Computed values

With DFT-r2SCAN, we obtain for Sc8CSe4S3 (space group R-3m, No. 166) an orbital-resolved DOS at EF for Sc 3d (eV⁻¹ per Sc atom) of 0.66, an orbital-resolved DOS at EF for C 2p (eV⁻¹ per C atom) of 0.039, an orbital-resolved DOS at EF for Se 4p (eV⁻¹ per Se atom) of 0.065 and an orbital-resolved DOS at EF for S 3p (eV⁻¹ per S atom) of 0.035.
Calculations on intermetallic LaY5Au4 (space group P4/mmm, No. 123) with DFT-r2SCAN yield an orbital-resolved DOS at EF for La 5d (eV⁻¹ per La atom) of 1.64, an orbital-resolved DOS at EF for La 4f (eV⁻¹ per La atom) of 0.16, an orbital-resolved DOS at EF for Y 4d (eV⁻¹ per Y atom) of 0.76 and an orbital-resolved DOS at EF for Au 5d (eV⁻¹ per Au atom) of 0.079.